Simulation summary

La3Al [Pm-3m]
functional: PET-OMAD-S (machine-learned potential)
volume of the unit cell: 116.8 Å³
number of formula units Z: 1

Ag3(AsO4)2 [#1]
functional: r2SCAN
volume of the unit cell (13 atoms): 202.7 Å³

Zn3HgS3Se [#38]
functional: r²SCAN0
volume of the unit cell (16 atoms): 347.9 Å³
volume per atom: 21.75 Å³

W5Pd4Se [#123]
functional: r2SCAN
volume of the unit cell: 156.3 Å³
number of atoms in the cell: 10

CuZn2AlTe4 [I-4]
functional: r2SCAN
volume of the unit cell (16 atoms): 447.7 Å³

double perovskite tricalcium tellurate
functional: r2SCAN
volume of the unit cell (20 atoms): 259.6 Å³
volume per atom: 12.98 Å³

AlIn3N4 [#186]
functional: PBEsol
volume of the unit cell (16 atoms): 225.0 Å³

Ga3Al5As4Bi4 [R3m]
functional: r2SCAN
volume of the unit cell (hexagonal axes): 1311 Å³
number of atoms in the cell: 48

YGaN2 [#166]
functional: r²SCAN-L
volume of the unit cell (hexagonal axes, Z = 3): 143.9 Å³

CsRbK2Au2P2 [#6]
functional: MS2
volume of the unit cell: 242.4 Å³
number of atoms in the cell: 8
volume per atom: 30.30 Å³

Sr5Pt2Ag [I4/mcm]
functional: r2SCAN
volume of the unit cell (Z = 4): 1035 Å³

CaMnO(SeO3) [#2]
functional: r²SCAN+U
volume of the unit cell (Z = 8): 786.8 Å³
volume per atom: 14.05 Å³

RhIn3 [#194]
functional: PBEsol
volume of the unit cell: 161.8 Å³
number of formula units Z: 2

Hg2Mg2S3Se [#156]
functional: r2SCAN
volume of the unit cell: 201.9 Å³
number of formula units Z: 1
volume per atom: 25.23 Å³

Nb2RuTi3 [P63/mmc]
functional: PBEsol
volume of the unit cell: 195.3 Å³
number of atoms in the cell: 12

SnSi4C5 [Imm2]
functional: PBEsol
volume of the unit cell (20 atoms): 226.0 Å³

MnNi [#166]
functional: rVV10
remark: not the ground state; doubtful
volume of the unit cell (hexagonal axes, 6 atoms): 65.25 Å³

BaLa2ON2 [#8]
functional: r2SCAN
volume of the unit cell (Z = 2): 240.4 Å³

Cs2P2SO5 [#44]
functional: PET-OMat-S (machine-learned potential)
volume of the unit cell (Z = 2): 509.3 Å³

Cs2TiF6 [P-3m1]
functional: r2SCAN
volume of the unit cell: 165.2 Å³
number of formula units Z: 1

Cu12RuO4(PO4)3 [#8]
functional: r2SCAN
volume of the unit cell: 727.7 Å³
number of formula units Z: 2

GeSi4 [#119]
functional: GFN1-xTB (tight binding)
volume of the unit cell (20 atoms): 448.5 Å³
volume per atom: 22.43 Å³

Ta2WMo [#216]
functional: PBEsol
volume of the unit cell: 262.8 Å³
number of formula units Z: 4

Mn3Fe3Sn2 [#6]
functional: PBEsol
volume of the unit cell (Z = 1): 105.3 Å³